Simulation summary

Task: estimate the r2SCAN+rVV10 result for PbBi2O4 (#139).
Answer: main component Vzz of the bismuth EFG tensor -28.08 10²¹ V/m², asymmetry parameter of the electric field gradient at the bismuth site 0.00 and absolute value of the ²⁰⁹Bi quadrupole coupling eQV_zz/h 286.48 MHz